[hybrid DFT (HSE06)] ZnLa2Se4 (space group Fd-3m): calculated bandgap = 0.99 eV; vs experimental value: ZnLa2Se4 (phase not stated): band gap = 1.86 eV
[DFT (r2SCAN)] Ba2SrWO6 (space group R-3), O 1s core level, reference: IrO2, in space group 136: core-electron binding energy (CEBE) measured from the VB top = 527.55 eV, core-level binding energy shift = -2.45 eV, initial-state component of the XPS chemical shift = -3.81 eV, core-hole screening contribution to the binding energy shift = 1.36 eV